Calculated properties

- YMnAl4 (Pmma, #51): r2SCAN + SOC spin magnetisation 0.19 T
- FeNi3 (R-3m, #166): r2SCAN + SOC spin magnetisation 1.35 T; vs lab value: FeNi3 (Pm-3m): saturation magnetisation 1.265 T (300 K)
- CsSrCrO4 (P21/m, #11): r2SCAN + SOC spin magnetisation 0.09 T
- ScMgCo (Cmcm, #63): r2SCAN + SOC spin magnetisation 0.16 T
- BaBe2MnF8 (C2/m, #12): r2SCAN + SOC spin magnetisation 0.35 T
- NiPdCuAu (I-4m2, #119): r2SCAN + SOC spin magnetisation 0.22 T
- FeRhCu2 (I-4m2, #119): r2SCAN + SOC spin magnetisation 0.92 T
- LiTiV2O6 (P1, #1): r2SCAN + SOC spin magnetisation 0.35 T
- ZnCrF6 (R-3, #148): r2SCAN + SOC spin magnetisation 0.24 T
- Sc12Fe6Sb (Im-3): r2SCAN + SOC spin magnetisation 0.23 T
- HfNb3Co8 (P3m1): r2SCAN + SOC spin magnetisation 0.89 T
- Ti3Ta2Co2 (C2/m, #12): r2SCAN + SOC spin magnetisation 0.06 T
- Mn3Co4Ge (I4/mmm, #139): r2SCAN + SOC spin magnetisation 1.65 T
- V6PdAs (Pm-3): r2SCAN + SOC spin magnetisation 0.31 T
- AgPd2F6 (C2/m, #12): r2SCAN + SOC spin magnetisation 0.08 T
- V2W (P-3m1): r2SCAN + SOC spin magnetisation 0.15 T
- Ni3Cu (I4/mmm, #139): r2SCAN + SOC spin magnetisation 0.50 T
- Co4Ni7Pt (P-1, #2): r2SCAN + SOC spin magnetisation 1.14 T
- Fe2Rh6B (Fm-3m, #225): r2SCAN + SOC spin magnetisation 0.88 T
- Co7Ni2Ir (C2/m, #12): r2SCAN + SOC spin magnetisation 1.58 T
- Fr2TlVF6 (R-3m, #166): r2SCAN + SOC spin magnetisation 0.12 T
- ZrRu2Zn (P4/mmm, #123): r2SCAN + SOC spin magnetisation 0.09 T
- BaSrMnCu2As2O2 (I4mm): r2SCAN + SOC spin magnetisation 0.30 T
- SrCuCrSe3 (Cmcm, #63): r2SCAN + SOC spin magnetisation 0.27 T